First-principles data

We ran r²SCAN+DMFT at 600 K with J = 0.1 eV and a fixed double counting, paramagnetic, from the conductivity under 0.5 eV on Co₃Sn₂Ti₂ in No. 160 (j: 0.1, double counting: fixed, bands: r2scan, kelvin: 600, wavelength: 5000) and found that its DMFT plasma frequency from the optical conductivity below 0.5 eV is 2.02 eV.